Pd2Ge (Pnma, No. 62) | r2SCAN meta-GGA | C11: 187 GPa | C12: 159 GPa | C13: 125 GPa | C22: 180 GPa | C23: 147 GPa | C33: 242 GPa